Compound & Space group & System & Method & Result \\
\hline
RbCuThS3 & Cmcm & at 300 K & r2SCAN+rVV10 & lattice thermal conductivity within one 100 nm grain (a) 2.1 W/(m K); lattice thermal conductivity within one 100 nm grain (b) 0.52 W/(m K); lattice thermal conductivity within one 100 nm grain (c) 1.7 W/(m K) \\
Hf(SeO3)2 & P21/c & (10-2) surface, ending in O over O and O, from the bulk band edges & DFT-r2SCAN & surface ionization energy 8.3 eV \\
ZnFeCrO4 spinel & Imma & at 600 K & r2SCAN+U & lattice thermal conductivity within one 100 nm grain (a) 6.3 W/(m K); lattice thermal conductivity within one 100 nm grain (b) 7.2 W/(m K); lattice thermal conductivity within one 100 nm grain (c) 5.8 W/(m K) \\
LTO La2CuO4 & - & - & r2SCAN+rVV10 & mean surface energy of the equilibrium shape 1.31 J/m²; share of the equilibrium shape on its main form of face 21 %; flatness of the equilibrium shape 1.057; elongation of the equilibrium shape 1.09; formation energy of a 5 nm particle -2.775 eV per atom \\